Simulation summary

Compound  Space group  Case  Method  Remark  Result
CsBa2SnS4Cl  I4/mcm  -  r2SCAN+rVV10 shifted to the HSE06 gap  -  long-wavelength index of refraction 2.09; high-frequency dielectric constant 4.39; real refractive index (589 nm) 2.17; long-wavelength Δn 0.090; birefringence at 589 nm 0.109; Abbe value 19
Zn8SeTe7  P3m1  point defect H_i[0], 48-atom cell  PBEsol  doubtful: the moment doesn't fit the electron count, so bands are partly filled on this k-mesh  calculated widest band gap in the vicinity of the Fermi level 1.179 eV; calculated energy gap between occupied and unoccupied states 0.000 eV
cubic Y2O3  -  H_i-V_Y associate  r2SCAN  the host may rearrange around v_Y–H_i(+1)  charge-state transition level (+/2-) referenced to the VBM 0.71 eV
AgY3GeS7  P63  -  r2SCAN  -  bulk modulus B_0 67 GPa
PtRa2H6  Cmce  -  r2SCAN  -  mean atoms-in-molecules (AIM) charge on Ra 1.52 e; mean atoms-in-molecules (AIM) charge on Pt -0.28 e; mean atoms-in-molecules (AIM) charge on H -0.46 e
In2PtTi  Cmcm  -  r2SCAN  -  G 28.5 GPa; elastic modulus 78.0 GPa; Poisson ratio 0.37; D_calc 9.95 g cm⁻³; hydrostatic bulk modulus 90.1 GPa; universal elastic anisotropy index 3.6
AlPdNiMn  F-43m  -  r2SCAN  -  unscreened free-electron (Drude) plasma energy 6.98 eV; lowest volume plasmon energy E_p 15.38 eV; localized surface plasmon resonance quality factor −ε_1/ε_2 at 633 nm 0.17; α_s (opaque sample) 37 %; visible light transmittance of a 10 nm film 37 %; interband ε_2 averaged over 800–2500 nm 8.3
cubic Ag(100) on top of cubic CoAl(100), fit 3  -  -  r2SCAN+rVV10  -  work per unit area to separate the interface into two free surfaces 3.88 J/m^2; minimum interfacial distance 2.68 Å; ΔΦ (Ag relative to CoAl) -0.0343 eV
RhCuAg2F6  P21/c  -  HSE06  -  calculated E_g (direct) 1.67 eV; calculated band gap with SOC 1.44 eV
Na2WO4  Fd-3m  -  r2SCAN  -  O quadrupolar asymmetry parameter η_Q 0.00; magnitude of e²qQ/h at the O site 1.34 MHz; highest pure quadrupole resonance frequency of oxygen 0.401 MHz
Ba3(PO4)2  R-3m  interstitial O, in the growth that favours it most  r2SCAN with HSE06 band edges  -  formation energy in the +2 charge state with the Fermi level at the valence band maximum 1.41 eV; formation energy in the +1 charge state with the Fermi level at the valence band maximum 1.73 eV; formation energy in the 0 charge state with the Fermi level at the valence band maximum 2.84 eV; formation energy in the -1 charge state with the Fermi level at the valence band maximum 6.08 eV; formation energy in the -2 charge state with the Fermi level at the valence band maximum 9.95 eV
tetragonal Ca4As2O(001)/cubic Bi4Ge3O12(100) junction  -  -  r2SCAN+rVV10 with HSE06 band edges  -  valence band step from Bi4Ge3O12 to Ca4As2O 2.61 eV